Calculated properties

sodium trichloride in Pnma, holes | r²SCAN+SOC (remark: The holes are so heavy that they may hop rather than move in bands, which the calculation assumes) | Seebeck coefficient at 600 K and a carrier concentration of 1e+18 cm⁻³ 832 μV K⁻¹ | Seebeck coefficient at 600 K and a carrier concentration of 1e+19 cm⁻³ 634 μV K⁻¹ | Seebeck coefficient at 600 K and a carrier concentration of 1e+20 cm⁻³ 435 μV K⁻¹ | Seebeck coefficient at 600 K and a carrier concentration of 1e+21 cm⁻³ 241 μV K⁻¹
barium telluride in Pm$\bar{3}$m, holes | HSE06+SOC | Seebeck coefficient at 600 K and a carrier concentration of 1e+18 cm⁻³ 586 μV K⁻¹ | Seebeck coefficient at 600 K and a carrier concentration of 1e+19 cm⁻³ 390 μV K⁻¹ | Seebeck coefficient at 600 K and a carrier concentration of 1e+20 cm⁻³ 209 μV K⁻¹ | Seebeck coefficient at 600 K and a carrier concentration of 1e+21 cm⁻³ 85 μV K⁻¹
C4H5AgN4S2 in P-1, #2, conduction-band electrons | HSE06+SOC | Seebeck coefficient at 600 K and a carrier concentration of 1e+18 cm⁻³ -716 μV K⁻¹ | Seebeck coefficient at 600 K and a carrier concentration of 1e+19 cm⁻³ -518 μV K⁻¹ | Seebeck coefficient at 600 K and a carrier concentration of 1e+20 cm⁻³ -319 μV K⁻¹ | Seebeck coefficient at 600 K and a carrier concentration of 1e+21 cm⁻³ -114 μV K⁻¹
Ba$_{6}$Te$_{5}$Se in C2/m, electrons | HSE06+SOC | Seebeck coefficient at 600 K and a carrier concentration of 1e+18 cm⁻³ -577 μV K⁻¹ | Seebeck coefficient at 600 K and a carrier concentration of 1e+19 cm⁻³ -380 μV K⁻¹ | Seebeck coefficient at 600 K and a carrier concentration of 1e+20 cm⁻³ -190 μV K⁻¹ | Seebeck coefficient at 600 K and a carrier concentration of 1e+21 cm⁻³ -53 μV K⁻¹
Ba$_{2}$MgAs$_{2}$ in Cmc2$_{1}$, electrons | r²SCAN+SOC | Seebeck coefficient at 600 K and a carrier concentration of 1e+18 cm⁻³ -512 μV K⁻¹ | Seebeck coefficient at 600 K and a carrier concentration of 1e+19 cm⁻³ -317 μV K⁻¹ | Seebeck coefficient at 600 K and a carrier concentration of 1e+20 cm⁻³ -147 μV K⁻¹ | Seebeck coefficient at 600 K and a carrier concentration of 1e+21 cm⁻³ -65 μV K⁻¹
Sr$_{5}$Sn$_{3}$ in I4/mcm, electrons | r²SCAN+SOC (remark: The undoped crystal's own electrons and holes change the coefficient by 10 μV/K or more up to 10²⁰ per cm³ at 300 K, up to 10²⁰ at 600 K and up to 10²⁰ at 900 K, and the second set's often at heavier doping and lower temperature too. Those values hang on the overlap, and on giving electrons and holes the same relaxation time. r2SCAN can close a real gap. HSE06 gives these bands no gap) | Seebeck coefficient at 600 K and a carrier concentration of 1e+18 cm⁻³ -47 μV K⁻¹ | Seebeck coefficient at 600 K and a carrier concentration of 1e+19 cm⁻³ -48 μV K⁻¹ | Seebeck coefficient at 600 K and a carrier concentration of 1e+20 cm⁻³ -60 μV K⁻¹ | Seebeck coefficient at 600 K and a carrier concentration of 1e+21 cm⁻³ -54 μV K⁻¹
BaPtS2 in Cmcm, holes | r²SCAN+SOC (remark: The undoped crystal's own electrons and holes change the coefficient by 10 μV/K or more up to 10¹⁹ per cm³ at 300 K, up to 10²⁰ at 600 K and up to 10²⁰ at 900 K, and the second set's often at heavier doping and lower temperature too. Those values, of which some even have their sign reversed, hang on the gap, and on giving electrons and holes the same relaxation time. r2SCAN usually makes a gap too narrow. HSE06 gives these bands a gap of 0.92 eV) | Seebeck coefficient at 600 K and a carrier concentration of 1e+18 cm⁻³ -15 μV K⁻¹ | Seebeck coefficient at 600 K and a carrier concentration of 1e+19 cm⁻³ 48 μV K⁻¹ | Seebeck coefficient at 600 K and a carrier concentration of 1e+20 cm⁻³ 255 μV K⁻¹ | Seebeck coefficient at 600 K and a carrier concentration of 1e+21 cm⁻³ 105 μV K⁻¹
LaYCrN$_{4}$ in P2$_{1}$/m, holes | HSE06+SOC | Seebeck coefficient at 600 K and a carrier concentration of 1e+18 cm⁻³ 685 μV K⁻¹ | Seebeck coefficient at 600 K and a carrier concentration of 1e+19 cm⁻³ 487 μV K⁻¹ | Seebeck coefficient at 600 K and a carrier concentration of 1e+20 cm⁻³ 290 μV K⁻¹ | Seebeck coefficient at 600 K and a carrier concentration of 1e+21 cm⁻³ 104 μV K⁻¹
SrTaF$_{7}$ in P2$_{1}$/m, electrons | r²SCAN+SOC (remark: The electrons are so heavy that they may hop rather than move in bands, which the calculation assumes) | Seebeck coefficient at 600 K and a carrier concentration of 1e+18 cm⁻³ -840 μV K⁻¹ | Seebeck coefficient at 600 K and a carrier concentration of 1e+19 cm⁻³ -641 μV K⁻¹ | Seebeck coefficient at 600 K and a carrier concentration of 1e+20 cm⁻³ -443 μV K⁻¹ | Seebeck coefficient at 600 K and a carrier concentration of 1e+21 cm⁻³ -242 μV K⁻¹
alpha-LiAlO2 in R-3m, electrons | HSE06+SOC | Seebeck coefficient at 600 K and a carrier concentration of 1e+18 cm⁻³ -501 μV K⁻¹ | Seebeck coefficient at 600 K and a carrier concentration of 1e+19 cm⁻³ -305 μV K⁻¹ | Seebeck coefficient at 600 K and a carrier concentration of 1e+20 cm⁻³ -129 μV K⁻¹
BaYS2F in P4/mmm, holes | r²SCAN+SOC | Seebeck coefficient at 600 K and a carrier concentration of 1e+18 cm⁻³ 580 μV K⁻¹ | Seebeck coefficient at 600 K and a carrier concentration of 1e+19 cm⁻³ 383 μV K⁻¹ | Seebeck coefficient at 600 K and a carrier concentration of 1e+20 cm⁻³ 203 μV K⁻¹ | Seebeck coefficient at 600 K and a carrier concentration of 1e+21 cm⁻³ 104 μV K⁻¹
keatite (silica), holes | r²SCAN+SOC (remark: The holes are so heavy that they may hop rather than move in bands, which the calculation assumes) | Seebeck coefficient at 600 K and a carrier concentration of 1e+18 cm⁻³ 815 μV K⁻¹ | Seebeck coefficient at 600 K and a carrier concentration of 1e+19 cm⁻³ 616 μV K⁻¹ | Seebeck coefficient at 600 K and a carrier concentration of 1e+20 cm⁻³ 418 μV K⁻¹ | Seebeck coefficient at 600 K and a carrier concentration of 1e+21 cm⁻³ 219 μV K⁻¹